Calculated properties

BaCaNi3 (space group P3m1) was studied in r2SCAN+rVV10, where its density of states at the Fermi energy equals 0.64 per eV per atom.
Be$_2$Hf (space group P6/mmm, no. 191) (+2.25% axial strain along [11$\bar{2}$0] at fixed cross-section) was studied in PBEsol, where its lowest zone-centre optic mode frequency (negative when imaginary) equals 358.9 cm-1.